{"compound": "Cs2PuO2Cl4", "space_group": "C2/m", "method": "r2SCAN+rVV10", "rigidity modulus [GPa]": 7.5, "E [GPa]": 19.7, "Poisson's ratio": 0.32, "theoretical density [g cm⁻³]": 4.47, "B [GPa]": 17.5, "elastic anisotropy (universal index)": 0.67}
{"compound": "Cu2GeO3", "space_group": "C2/c", "method": "HSE06", "computed Eg^dir [eV]": 2.57, "theoretical density [g cm⁻³]": 5.57, "decomposition energy ΔEd (compound minus competing phases) [meV per atom]": 87}
{"compound": "ZrHg2Sb", "space_group": "I-4m2", "method": "WC+SOC", "computed bandgap energy [eV]": 0.00}
{"compound": "(100)-oriented Ru6AlSi5 surface", "space_group": "Immm", "system": "Ru6AlSi5 termination above Ru6AlSi5", "method": "r2SCAN", "mean in-plane tensile surface stress [N/m]": 4.2}
{"compound": "Cu4Au5Ge", "space_group": "P4/mmm", "method": "r2SCAN", "Cu–Au nearest-neighbor distance [angstrom]": 2.68, "nearest-neighbour Ge–Ge distance [angstrom]": 2.90}
{"compound": "amorphous Ge36As29Se35", "method": "r2SCAN", "remark": "a learned potential made the glass", "ε(0)": 14.280}
{"compound": "Ba3Sr3ZnIn2", "space_group": "P-62m", "method": "r2SCAN", "Ba–Zn nearest-neighbor distance [angstrom]": 3.37, "Ba–In nearest-neighbor distance [angstrom]": 3.70, "Sr–In nearest-neighbor distance [angstrom]": 3.74}
{"compound": "Na3CaB5O10", "space_group": "P-1", "method": "r2SCAN", "computed Eg^dir [eV]": 5.18}
{"compound": "BeHg2Zn2Se5", "space_group": "I-4m2", "method": "PET-OMAD-S+D3(BJ) (machine-learned potential)", "lowest optical-branch frequency at the BZ center (negative for an imaginary mode) [cm⁻¹]": 24.26}
{"compound": "InGaAs2", "space_group": "Cmmm", "method": "TASK", "computed bandgap energy [eV]": 0.00, "experimental value": "Ga0.5In0.5As (alloy, F-43m): band gap 0.72 eV (polycrystal, 300 K, direct, n = 5e16 to 2.5e18 cm-3, photoconductivity)"}
{"compound": "ordered AuTe0.5S0.5", "space_group": "Cm", "method": "r2SCAN+rVV10", "plasma frequency ωp [eV]": 1.02, "Fermi velocity vF (rms) [×10⁵ m/s]": 3.39, "ρ0 × λ [×10⁻¹⁶ Ω m²]": 176, "lowest plasma frequency ωp [eV]": 0.51, "largest intraband plasma frequency [eV]": 1.26, "resistivity–mean free path product along the best axis [×10⁻¹⁶ Ω m²]": 123}
{"compound": "TiNiSi4", "space_group": "R-3m", "system": "under uniaxial strain of +1.5% in the [11-20] direction", "method": "r2SCAN", "DOS within ~0.2 eV of EF [states/eV per atom]": 0.328, "energy relative to the unstrained structure [meV per atom]": 1.767, "σ_uniaxial (tensile > 0) [GPa]": 2.514}